compound  space group  case  method  remark  result
Bi2GeO5  Cmc2_1  biaxial ε∥ = +1%, (100) plane  PET-OMAD-S (machine-learned potential)  -  strain energy 0.916 meV/atom; average in-plane stress (σxx + σyy)/2 (tensile > 0) 1.001 GPa
C18H10Cl2O2S2  P-1  under uniaxial strain of -0.75% in the [100] direction  rVV10  -  strain energy 0.075 meV/atom; applied uniaxial stress (σ > 0 for tension) -0.113 GPa
AuZnRbTe2  Cmme  biaxial ε∥ = -1.2%, (010) plane  CHGNet 0.3.0 (machine-learned potential)  -  strain energy 0.461 meV/atom; average in-plane stress (σxx + σyy)/2 (tensile > 0) -0.159 GPa
RuSrBa2O6  I4/m  biaxial ε∥ = -0.5%, (001) plane  PET-OMat-S (machine-learned potential)  not the ground state  strain energy 0.441 meV/atom; average in-plane stress (σxx + σyy)/2 (tensile > 0) -0.890 GPa
ordered Sc0.75Al0.25N  Pm-3m  under uniaxial strain of -0.75% in the [001] direction  PET-OMAD-S (machine-learned potential)  -  strain energy 0.719 meV/atom; applied uniaxial stress (σ > 0 for tension) -2.929 GPa
ZnHg2Mg2S5  R3m  biaxial ε∥ = -2.25%, (11-20) plane  MACE-MPA-0 (machine-learned potential)  -  strain energy 6.661 meV/atom; average in-plane stress (σxx + σyy)/2 (tensile > 0) -1.944 GPa
CrGa2TeO8  Cmmm  under biaxial strain of +2.4% in the (001) plane, other dimensions fixed  PBEsol  doubtful: two programs disagree under PBEsol  strain energy 5.434 meV/atom
Tl2Ga2Se3Te  R3m  +2.4% biaxial strain in the (0001) plane  rVV10  -  strain energy 6.694 meV/atom; average in-plane stress (σxx + σyy)/2 (tensile > 0) 1.415 GPa
Mg3Cd2S2Te3  R3m  biaxial ε∥ = +2%, (0001) plane  r2SCAN  -  strain energy 5.696 meV/atom; average in-plane stress (σxx + σyy)/2 (tensile > 0) 1.490 GPa
Sn2PbSrO6  R3  under uniaxial strain of -0.8% in the [0001] direction  PBEsol  -  strain energy 0.219 meV/atom; applied uniaxial stress (σ > 0 for tension) -0.588 GPa
Bi2O2Se (bismuth oxyselenide)  I4/mmm  under biaxial strain of +3% in the (100) plane, other dimensions fixed  LDA  -  strain energy 19.09 meV/atom; average in-plane stress (σxx + σyy)/2 (tensile > 0) 5.192 GPa
Sn4AgAuPd2  P-3m1  under uniaxial strain of +1.5% in the [0001] direction  SCAN  doubtful  strain energy 1.121 meV/atom
SeS2 (selenium disulphide)  C2  under uniaxial strain of +1.5% in the [010] direction  rev-vdW-DF2  doubtful: it relaxed to a cell whose proportions differ from the given one's by over 8%  strain energy 0.171 meV/atom; applied uniaxial stress (σ > 0 for tension) 0.166 GPa
AgP2 (silver diphosphide)  P2_1/c  under biaxial strain of +2% in the (100) plane, other dimensions fixed  r2SCAN  -  strain energy 8.181 meV/atom; average in-plane stress (σxx + σyy)/2 (tensile > 0) 3.310 GPa
FeRuP4  P2/m  biaxial ε∥ = +2%, (001) plane  r²SCAN+rVV10  -  strain energy 15.53 meV/atom; average in-plane stress (σxx + σyy)/2 (tensile > 0) 8.935 GPa
Sn2GeSi2  R-3m  +0.8% biaxial strain in the (0001) plane  PET-MAD-S 1.6 (machine-learned potential)  -  strain energy 1.121 meV/atom; average in-plane stress (σxx + σyy)/2 (tensile > 0) 0.879 GPa